{"compound": "Br6 Cs2 In1 Tl1", "space_group": "Fm-3m", "method": "r2SCAN+rVV10", "energy above hull [meV/atom]": 30, "cohesive energy [eV/atom]": 2.99, "density [g/cm³]": 4.65, "formation energy with spin-orbit coupling [eV/atom]": -1.427}
{"compound": "Ag1 Au4 Zn1", "space_group": "C2/m", "method": "r²SCAN", "elastic constant (C11) [GPa]": 168, "elastic constant (C12) [GPa]": 128, "elastic constant (C13) [GPa]": 116, "elastic constant (C22) [GPa]": 157, "elastic constant (C23) [GPa]": 127, "elastic constant (C33) [GPa]": 178}
{"compound": "C2 Ga1 V3", "space_group": "P63/mmc", "method": "r²SCAN", "plasma frequency [eV]": 3.56, "rms Fermi velocity [×10⁵ m/s]": 2.97, "resistivity times mean free path [×10⁻¹⁶ Ω m²]": 13.5, "lowest plasma frequency [eV]": 1.97, "highest plasma frequency [eV]": 4.13, "resistivity times mean free path along best axis [×10⁻¹⁶ Ω m²]": 10.4}
{"compound": "Ca1 Mg2 Y3", "space_group": "P4/mmm", "system": "(110) surface, 5.3 Å thick", "method": "SG4", "work function [eV]": 3.2}